First-principles data

- Ga2As2H2ICl [Pm]: HSE06+D3 volume of the unit cell 179.9 Å³, number of formula units Z 1, volume per atom 22.49 Å³
- B4 MgS: DFT-PBEsol unit cell volume 90.01 Å³, number of atoms in the cell 4, volume per atom 22.50 Å³
- YNi4Ge [Cmmm]: DFT-PBEsol unit cell volume (Z = 2) 162.4 Å³
- BaKPt4 [F-43m, #216]: r²SCAN+rVV10 volume of the conventional unit cell 480.0 Å³, number of atoms in the cell 24
- Cu3RbSeTe [P3m1, #156]: DFT-PBEsol volume of the conventional unit cell (Z = 1) 169.8 Å³, volume per atom 28.31 Å³
- ClIZn [Cmmm, #65]: r²SCAN+rVV10 conventional cell volume 375.2 Å³, number of atoms in the cell 12
- Ag2As2BaCa [P-3m1, #164]: PET-MAD-S 1.6 (machine-learned potential) unit-cell volume (6 atoms) 149.3 Å³
- HfNbC2 [P4/mmm]: DFT-PBEsol volume of the conventional unit cell 46.33 Å³, number of formula units Z 1
- SnO [Pmn21]: r²SCAN+D3(BJ) volume of the unit cell (Z = 2) 76.68 Å³
- Mo5Nb4Ta2W [Cm, #8]: HSEsol volume of the unit cell 388.5 Å³, number of formula units Z 2
- CdHgSSe [R3m, #160]: DFT-PBEsol cell volume (hexagonal axes) 320.4 Å³, number of atoms in the cell 12
- ReSi4V [F222, #22]: DFT-r2SCAN unit-cell volume 302.6 Å³, number of formula units Z 4
- BBrO3Sr2 [P321, #150]: AM05 unit cell volume (Z = 1) 158.1 Å³
- Ca2ZrHfO6 [Fm-3m]: MACE-MPA-0 (machine-learned potential) cell volume 564.3 Å³, number of formula units Z 4
- SrN6 [P21/m]: PET-OMat-S (machine-learned potential) unit cell volume 208.0 Å³, number of formula units Z 2
- Ta7Ti [P4/mmm, #123]: DFT-PBEsol unit cell volume 140.1 Å³, number of atoms in the cell 8
- SnGe3 [R-3]: PET-OMat-S (machine-learned potential) conventional cell volume (hexagonal axes, 24 atoms) 586.9 Å³
- KTlBa2Br6 [R3]: DFT-PBEsol volume of the conventional unit cell (hexagonal axes, 30 atoms) 1234 Å³
- Ir2SnY2 [P4/mbm, #127]: DFT-r2SCAN volume of the unit cell 214.2 Å³, number of atoms in the cell 10
- ScAlO3 [R3c]: DFT-PBE cell volume V (hexagonal axes, Z = 6) 302.7 Å³
- CrLiO2 [C2/m, #12]: rigid-ion Morse (force field) (remark: doubtful: it relaxed to a cell whose proportions differ from the given one's by over 8%) unit cell volume (Z = 2) 70.33 Å³
- hessite (Ag2Te): r²SCAN+rVV10 cell volume 282.6 Å³, number of formula units Z 4, volume per atom 23.55 Å³
- AgCaCl4Cu [P2_1/c, #14]: DFT-r2SCAN unit cell volume (28 atoms) 684.0 Å³
- LaO24Y15 [C2, #5]: DFT-r2SCAN cell volume V 1211 Å³, number of atoms in the cell 80, volume per atom 15.14 Å³
- As2In3 [R-3m, #166]: PET-OMat-S (machine-learned potential) conventional cell volume (hexagonal axes) 381.6 Å³, number of atoms in the cell 15, volume per atom 25.44 Å³
- Ge7Pb [P3m1, #156]: PET-OMAD-S (machine-learned potential) unit cell volume (Z = 1) 199.1 Å³
- CsI6RbSn2 [Pmc2_1, #26]: r²SCAN+rVV10 unit-cell volume 886.2 Å³, number of formula units Z 2, volume per atom 44.31 Å³
- BeF3In [Pbcm, #57]: r²SCAN+rVV10 unit-cell volume (20 atoms) 279.0 Å³
- MoRu [P-6m2, #187]: SevenNet-l3i5 (machine-learned potential) cell volume V (Z = 1) 29.86 Å³
- AgAl3As2Te2 [P-4m2, #115]: DFT-r2SCAN cell volume V (8 atoms) 212.7 Å³
- Cd5Hg3Te8 [Cm, #8]: DFT-PBE unit-cell volume 1158 Å³, number of atoms in the cell 32
- AsAu2BaPSr [C222_1, #20]: DFT-r2SCAN cell volume V 612.5 Å³, number of formula units Z 4